## HRhS₂ in #31
r²SCAN+D3(BJ) results
volume of the unit cell: 124.8 Å³
number of atoms in the cell: 8
volume per atom: 15.60 Å³

## tetrataenite (NiFe)
DFT-LDA results
volume of the unit cell: 20.63 Å³
number of formula units Z: 1
volume per atom: 10.32 Å³

## antifluorite Li₂S
AM05 results
volume of the unit cell: 184.3 Å³
number of formula units Z: 4
volume per atom: 15.36 Å³

## GeSi₂O₆ in #21
rigid-ion Morse (force field) results
volume of the unit cell (18 atoms): 268.0 Å³